| compound | symmetry | theory | remark | calculated energy band gap [eV] |
|---|---|---|---|---|
| LiNd2FeO6 | R-3 | hybrid DFT (HSE06) | 4f levels left out | 2.7 |